Calculated properties

r²SCAN+rVV10 gives NbVCTe2 [P3m1] a calculated energy gap including spin-orbit interaction of 0.00 eV.
HSE06 predicts that Cu6TaNbSe8 [F-43m, no. 216] has a calculated energy gap including spin-orbit interaction of 2.26 eV.
r2SCAN gives Sc6SnAs2Se3 [C2/m, no. 12] a calculated energy gap including spin-orbit interaction of 0.00 eV.
r2SCAN predicts that Pd5SnTe [P4/mmm] has a calculated energy gap including spin-orbit interaction of 0.00 eV.